DFT results

Formula & Symmetry & Functional & Unit-cell volume (6 atoms) [Å³] \\
\hline
Y3Mg2In & #123 & r²SCAN & 163.2 \\